DFT results

According to LDA, theta-tantalum nitride in P-6m2 has a volume of the unit cell (Z = 1) of 20.72 Å³ and a volume per atom of 10.36 Å³. At the r2SCAN level, Se2 Te2 Ti3 in C2/m shows a unit cell volume of 312.9 Å³ and a number of atoms in the cell of 14. According to PET-MAD-S 1.6 (machine-learned potential), Al1 In1 N4 Y2 in I-4m2 has a conventional cell volume of 204.3 Å³ and a number of formula units Z of 2. According to r2SCAN, Cs3 P1 S3 in R3m has a unit-cell volume (hexagonal axes, Z = 3) of 722.0 Å³.